DFT results

According to r²SCAN, In2 La8 Rh1 in C2/m has a modulus of rigidity (G) of 14.9 GPa, a Young's modulus of elasticity of 40.0 GPa, a Poisson's ratio of 0.34, a crystal density of 6.88 g/cm³, a modulus of hydrostatic compression of 41.8 GPa and a universal elastic anisotropy index of 1.0. At the r²SCAN level, Ag1 In1 La4 in P2_1/m shows a modulus of rigidity (G) of 14.9 GPa, a Young's modulus of elasticity of 39.7 GPa, a Poisson's ratio of 0.33, a crystal density of 6.70 g/cm³, a modulus of hydrostatic compression of 39.6 GPa and a universal elastic anisotropy index of 0.38. At the r²SCAN level, TiTaMo2 in P4/mmm shows a modulus of rigidity (G) of 31.9 GPa, a Young's modulus of elasticity of 91.0 GPa, a Poisson's ratio of 0.43, a crystal density of 10.8 g/cm³, a modulus of hydrostatic compression of 209 GPa and a universal elastic anisotropy index of 1.4. According to r²SCAN, Ge3 Pd1 Sr1 in I4mm has a modulus of rigidity (G) of 30.8 GPa, a Young's modulus of elasticity of 81.8 GPa, a Poisson's ratio of 0.33, a crystal density of 6.62 g/cm³, a modulus of hydrostatic compression of 79.9 GPa and a universal elastic anisotropy index of 0.24.